Simulation summary

| compound | symmetry | system | functional | remark | result |
|---|---|---|---|---|---|
| PdAuIn2 | P-3m1 | +3% biaxial strain in the (0001) plane, other dimensions held | PET-OMat-S (machine-learned potential) | without LO-TO splitting | highest optical phonon frequency at Γ 158 cm-1 |
| Nb5Ge3 | I4/mcm | - | vdW-DF-cx | - | net magnetization 0.00 μB per atom |
| Rb3Tl3SnO8 | R-3m | - | DFT (r2SCAN) | - | conduction-band effective mass 0.34 m_e |
| V4GaAsN2 | P-6m2 | - | DFT (r2SCAN) | - | net magnetization 0.05 μB per atom |
| K3RhO4 | P-1 | - | hybrid DFT (HSE06) | - | computed minimum direct band gap 2.40 eV; computed Eg (with SOC) 2.32 eV |
| VFeAs2 | Pmc21 | - | DFT (r2SCAN) | - | net magnetization 0.00 μB per atom |
| Hf2TiNiPd3As4 | Pm | - | DFT (r2SCAN) | - | n(Pd 4d) per atom summed over filled states 9.2; occupied Pd 4d band center relative to the Fermi level -3.78 eV; n(As 4s) per atom summed over filled states 1.5; occupied As 4s band center relative to the Fermi level -12.13 eV; n(As 4p) per atom summed over filled states 3.8; occupied As 4p band center relative to the Fermi level -4.27 eV |
| Mg2Pt3O8 | R-3m | - | DFT (r2SCAN) | - | E above hull 27 meV atom⁻¹; cohesive energy Ec 4.67 eV atom⁻¹; mass per unit volume 8.29 g cm⁻³; E_form (SOC) -1.363 eV atom⁻¹ |
| NaLuO2 | R-3m | (10-10)-oriented surface, 3.8 Å film | hybrid DFT (HSE06) | - | computed Eg^dir 1.729 eV |
| Ti2RhIrAs2 | Pm | nitrogen incorporated on the arsenic sublattice, site 1b at 0.12 0.5 0.88 | r²SCAN with HSE06 band edges | - | (-3/-4) level relative to the valence band maximum 1.28 eV; (-3/-4) level's depth below the conduction band minimum 0.44 eV |
| non-crystalline Al16.1Si12.7Y8.6O62.5 | - | - | r²SCAN+rVV10 | a learned potential made the glass; this method failed its lab check; its conductivities tend to be low | κAF(600 K) 1.12 W/mK |
| Cs4ZnGa2SnTe8 | Cc | - | hybrid DFT (HSE06) | - | computed minimum direct band gap 1.45 eV; computed Eg (with SOC) 1.33 eV |
| C12H8AgN5Se3 | C2 | - | HSE06+D3(BJ) | doubtful: it includes the strain energy of another functional's geometry | E_f 0.20 eV atom⁻¹ |
| La2IrIn8 | Cmmm | strontium incorporated on the lanthanum sublattice, 1 in 6 | DFT (r2SCAN) | - | length of lattice vector a 6.684 angstrom; lattice constant b 6.708 angstrom; lattice parameter c 12.41 angstrom; mean distance between the dopant and its 13 nearest neighbours 3.385 angstrom; per-atom volume change ΔV/V0 0.226 % |
| Cr4OF11 | C2 | at 600 K | r²SCAN+U | - | a-axis phonon thermal conductivity κph 7.7 W/mK; κph ∥ b 6.0 W/mK; lattice part of the thermal conductivity along c 5.6 W/mK |
| CaAu4Si | Cmcm | - | DFT (r2SCAN) | - | imaginary part of the interband dielectric function at 3 eV 7.8; imaginary part of the interband dielectric function at 5 eV 5.7 |
| GaAl5Te9 | Cm | - | DFT (r2SCAN) | - | modulus of elasticity in shear 17 GPa; Young's modulus of elasticity 41 GPa |
| Cu3AsSe2S2 | Fmm2 | - | r²SCAN+SOC | The undoped crystal's own electrons and holes change the coefficient by 10 μV/K or more up to 10²¹ per cm³ at 300 K, up to 10²¹ at 600 K and up to 10²¹ at 900 K, and the second set's often at heavier doping and lower temperature too. Those values hang on the overlap, and on giving electrons and holes the same relaxation time. r2SCAN can close a real gap | thermopower of the undoped material at 300 K assuming DOS-proportional scattering 7 μV K⁻¹; thermopower of the undoped material at 600 K assuming DOS-proportional scattering 10 μV K⁻¹; thermopower of the undoped material at 900 K assuming DOS-proportional scattering 11 μV K⁻¹ |
| rhombohedral LaSb5O12(10-14)/cubic CdS(110) | - | - | r²SCAN+rVV10 with HSE06 band edges | - | band offset VBM(LaSb5O12) − VBM(CdS) -1.38 eV; band offset CBM(LaSb5O12) − CBM(CdS) 1.22 eV |
| lead-zinc melilite (Pb2ZnSi2O7) | - | - | r²SCAN+SOC | - | VB spin splitting 0.00 meV; conduction-band spin splitting 0.00 meV |
| defect chalcopyrite HgAl2Te4 | - | n-type conduction | HSE06+SOC | - | Seebeck coefficient (1e+18 cm⁻³ doping, 900 K) -587 μV K⁻¹; Seebeck coefficient (1e+19 cm⁻³ doping, 900 K) -390 μV K⁻¹; Seebeck coefficient (1e+20 cm⁻³ doping, 900 K) -203 μV K⁻¹; Seebeck coefficient (1e+21 cm⁻³ doping, 900 K) -66 μV K⁻¹ |
| Y2Cu2Sb | P4/mbm | - | DFT (r2SCAN) | - | reflectance (λ = 450 nm) 48 %; reflectance (λ = 550 nm) 53 %; reflectance (λ = 633 nm) 51 %; reflectance (λ = 650 nm) 50 % |
| m-hafnium(IV) oxide | - | barium incorporated on the hafnium sublattice next to scandium incorporated on the hafnium sublattice | hybrid DFT (HSE06) | - | total magnetic moment in charge state -3 0 μ_B |
| ScAlSi | I4/mmm | on the lattice of ScAlGe | DFT (r2SCAN) | - | ab-plane electron-phonon resistivity at 300 K 23.53 μΩ·cm; phonon-limited electrical resistivity ρc at 300 K 23.57 μΩ·cm; electron-phonon coupling constant λ 0.397; electronic mean free path at T = 300 K 7.275 nm |